{"formula": "NaAlVO4", "sg": "I-4", "xc": "LDA", "remark": "another spin order may be lower", "total spin moment per formula unit [μB]": 1.00}
{"formula": "TlMgF3", "sg": "R-3", "xc": "r²SCANh", "total spin moment per formula unit [μB]": 0.00}
{"formula": "Ce2AsN2", "sg": "I4/mmm", "xc": "r²SCAN", "total spin moment per formula unit [μB]": 0.00}
{"formula": "stannite Cu2MnGeSe4", "xc": "PBEsol", "remark": "other calculations of this phase find no net moment", "total spin moment per formula unit [μB]": 4.76}
{"formula": "chromous fluoride", "sg": "P4_2/mnm", "xc": "PBEsol", "remark": "not the ground state", "total spin moment per formula unit [μB]": 0.00}
{"formula": "Sc2SnSiSe6", "sg": "P6_3/mcm", "xc": "r²SCAN+rVV10", "total spin moment per formula unit [μB]": 0.00}
{"formula": "alpha2-Au3Zn", "xc": "r²SCAN", "total spin moment per formula unit [μB]": 0.00}
{"formula": "Ca2AsI", "sg": "R-3m", "xc": "r²SCAN+rVV10", "total spin moment per formula unit [μB]": 0.00}